When Ca$_{3}$InN in Pm$\bar{3}$m is calculated with vdW-DF3-opt1, the unit cell volume is 115.6 Å³ and the number of formula units Z is 1.
When Co$_{3}$Fe$_{5}$ in Im$\bar{3}$m is calculated with DFT (r2SCAN), the unit cell volume (16 atoms) is 182.6 Å³.
We ran DFT (r2SCAN) on AlMgSc$_{2}$ in Fm$\bar{3}$m and found that its unit cell volume (Z = 4) is 332.4 Å³ and its volume per atom is 20.78 Å³.
We ran r²SCAN+rVV10 on FSiSn in P$\bar{1}$ and found that its unit cell volume (72 atoms) is 1579 Å³.
We ran DFT (PBE) on AgW$_{3}$ in Pm$\bar{3}$m and found that its unit cell volume (Z = 1) is 64.69 Å³.
We ran DFT-LDA on AlSiTe in C2/m and found that its unit cell volume is 311.6 Å³ and its number of atoms in the cell is 12.
We ran DFT (PBEsol) on FLi$_{3}$O$_{4}$S in P$\bar{4}$3m and found that its unit cell volume is 90.54 Å³ and its number of formula units Z is 1.
We ran hybrid DFT (HSE06) on In$_{2}$Lu$_{2}$S in R$\bar{3}$m and found that its unit cell volume (hexagonal axes, Z = 3) is 372.5 Å³.
We ran DFT (r2SCAN) on In$_{3}$Pt$_{2}$ in P$\bar{3}$m1 and found that its unit cell volume (5 atoms) is 100.5 Å³.
When Co2PdSi2 in P4/mbm is calculated with DFT (r2SCAN), the unit cell volume (10 atoms) is 115.4 Å³ and the volume per atom is 11.54 Å³.
We ran HISS on O$_{4}$VZn$_{2}$ in C2/m and found that its unit cell volume is 155.3 Å³ and its number of atoms in the cell is 14.
We ran PET-OMAD-S (machine-learned potential) on AsB$_{2}$InN$_{2}$ in Cm and found that its unit cell volume (Z = 4) is 386.2 Å³ and its volume per atom is 16.09 Å³.
We ran MACE-MPA-0+D3(BJ) (machine-learned potential) on CdHg$_{2}$S$_{3}$ in P3m1 and found that its unit cell volume is 155.0 Å³, its number of atoms in the cell is 6 and its volume per atom is 25.84 Å³.
When HfO$_{9}$PbSi$_{3}$ in P$\bar{6}$c2 is calculated with DFT (r2SCAN), the unit cell volume is 382.2 Å³ and the number of formula units Z is 2.
When ScNbZr2F6 in Amm2 is calculated with r²SCAN+rVV10 (remark: doubtful: the cell's symmetry or starting geometry may have kept it from a lower structure), the unit cell volume is 303.2 Å³ and the number of formula units Z is 2.
When O$_{6}$Sr$_{2}$TiZr in P4mm is calculated with MACE-MPA-0 (machine-learned potential), the unit cell volume is 136.8 Å³ and the number of formula units Z is 1.
When Ba3FeSn2O9 in P-3m1 is calculated with PET-OMat-S (machine-learned potential), the unit cell volume (15 atoms) is 214.7 Å³.
When L10 CuNi is calculated with DFT (PBE), the unit cell volume (Z = 1) is 22.69 Å³.
We ran DFT (r2SCAN) on MoN2 in P-6m2 and found that its unit cell volume is 28.47 Å³ and its number of formula units Z is 1.
When Pd3Au5 in Cmmm is calculated with DFT (r2SCAN), the unit cell volume (16 atoms) is 264.6 Å³.
We ran DFT (PBE) on CdMg$_{2}$Te$_{4}$Zn in P1 and found that its unit cell volume (16 atoms) is 538.1 Å³.
When aluminum nitride (AlN) in P4$_{2}$/mnm is calculated with HISS, the unit cell volume (Z = 4) is 85.21 Å³ and the volume per atom is 10.65 Å³.
We ran DFT (PBEsol) on L12-ordered Au$_{3}$Cu and found that its unit cell volume is 62.60 Å³ and its number of atoms in the cell is 4.
When WMnCrAl in F-43m is calculated with DFT (r2SCAN), the unit cell volume (16 atoms) is 209.4 Å³.